Formula & Space group & Method & Isochoric heat capacity C_V at T = 50 K [J/(mol K)] & Isochoric heat capacity C_V at T = 100 K [J/(mol K)] & Isochoric heat capacity C_V at T = 200 K [J/(mol K)] & Isochoric heat capacity C_V at T = 298 K [J/(mol K)] & Isochoric heat capacity C_V at T = 600 K [J/(mol K)] & Isochoric heat capacity C_V at T = 1000 K [J/(mol K)] & experiment \\
\hline
rhombohedral Mn3PdO8 (manganese palladium oxide) & R-3m & r2SCAN+U+rVV10 & 17 & 53 & 144 & 205 & 270 & 288 & - \\
Ta3Al3C & Fd-3m & r2SCAN meta-GGA & 30.8 & 75.6 & 123.9 & 145.6 & 165.9 & 171.5 & - \\
orthorhombic Fe2ZrO5 (iron zirconium oxide) & Cmcm & r2SCAN+U & 17.6 & 58.4 & 121.6 & 153.6 & 185.6 & 194.4 & - \\
orthorhombic CsErZnSe3 (cesium erbium zinc selenide) & Cmcm & r2SCAN+rVV10 & 67.8 & 114.6 & 138.6 & 144.6 & 148.2 & 149.4 & - \\
monoclinic Mn(H2PO4)2·2H2O & P21/c & r2SCAN+U+rVV10 & 48 & 109 & 193 & 258 & 372 & 435 & - \\
triclinic LuV2O6 (lutetium vanadium oxide) & P-1 & r2SCAN+U & 22.5 & 64.8 & 129.6 & 164.7 & 205.2 & 216.9 & - \\
monoclinic K2 Mo1 O3 S1 & C2/m & r2SCAN meta-GGA & 53.2 & 94.5 & 129.5 & 144.9 & 163.8 & 170.1 & - \\
monoclinic Au2 O16 S4 Y1 & C2/m & r2SCAN meta-GGA & 78 & 172 & 292 & 370 & 490 & 538 & - \\
orthorhombic ZnCl2 & - & r2SCAN+rVV10 & 27.3 & 46.5 & 63.9 & 69.6 & 73.5 & 74.4 & ZnCl2 (phase not stated): heat capacity = 71.339 J/(mol K) (298 K, from polynomial fit against temperature) \\
double perovskite Sr2LaBiO6 & - & r2SCAN meta-GGA & 51 & 113 & 182 & 212 & 239 & 245 & - \\
monoclinic ZnH2C4O4 & C2/c & r2SCAN meta-GGA & 33 & 68 & 108 & 138 & 198 & 233 & - \\
Bi2Se3 & P21/m & r2SCAN+rVV10 & 67.5 & 103.0 & 118.5 & 122.0 & 124.0 & 124.5 & Bi2Se3 (R-3m): heat capacity = 124.3 J/(mol K) (298 K) \\